DFT results

When hexagonal MoSSe (space group P-6m2, hexagonal) is calculated with PBE+D3(BJ), the unit cell volume (Z = 2) is 110.4 Å³.
We ran PET-OMat-S (machine-learned potential) on rhombohedral Ru7Ti3W3 (space group R3m, rhombohedral) and found that its unit-cell volume (hexagonal axes) is 594.1 Å³, its number of formula units Z is 3 and its volume per atom is 15.23 Å³.
We ran HSE06 on orthorhombic AuBa2O3 (space group Immm, orthorhombic) and found that its volume of the unit cell is 220.7 Å³, its number of atoms in the cell is 12 and its volume per atom is 18.39 Å³.
We ran r2SCAN on orthorhombic NNa (space group Pnma, orthorhombic) and found that its volume of the unit cell (16 atoms) is 219.4 Å³ and its volume per atom is 13.71 Å³.
We ran PET-OMat-S (machine-learned potential) on tetragonal CaS6Sr (space group P-4, tetragonal) and found that its unit cell volume is 174.3 Å³ and its number of formula units Z is 1.
We ran PET-OMat-S (machine-learned potential) on TaAl2C2 (space group P63/mmc) and found that its unit cell volume (Z = 2) is 125.2 Å³.
When Zr6MoW3 (space group Amm2) is calculated with PBEsol, the cell volume V is 380.9 Å³ and the number of atoms in the cell is 20.
When tetragonal BeMgTe4Zn2 (space group P-42m, tetragonal) is calculated with r²SCAN+SOC, the unit cell volume is 226.1 Å³ and the number of atoms in the cell is 8.
When D022 Pd3V is calculated with PBE (remark: not the ground state), the unit cell volume is 117.3 Å³, the number of formula units Z is 2 and the volume per atom is 14.67 Å³.
When Cs2HgGeCl6 (space group Fm-3m) is calculated with HSE12, the unit cell volume is 1199 Å³ and the number of formula units Z is 4.
We ran r²SCAN+rVV10 on Pb3TiO6 (space group Cmc21) and found that its conventional cell volume is 608.4 Å³, its number of formula units Z is 4 and its volume per atom is 15.21 Å³.
We ran r2SCAN on Sc3Tl (space group Pm-3m) and found that its unit cell volume is 92.55 Å³ and its number of formula units Z is 1.
We ran HSEsol on monoclinic Ba8Bi8Cl39H (space group P2, monoclinic) and found that its cell volume V (56 atoms) is 2004 Å³ and its volume per atom is 35.79 Å³.
When hexagonal Co2Ir3Th (space group P6/mmm, hexagonal) is calculated with r2SCAN, the unit cell volume is 97.74 Å³ and the number of atoms in the cell is 6.
We ran PET-OMat-S (machine-learned potential) on rhombohedral Ag6Au7 (space group R-3m, rhombohedral) and found that its cell volume (hexagonal axes) is 743.5 Å³ and its number of formula units Z is 3.
We ran PBEsol on tetragonal Ag2MgSiTe4 (space group I-4, tetragonal) and found that its unit cell volume is 485.5 Å³ and its number of atoms in the cell is 16.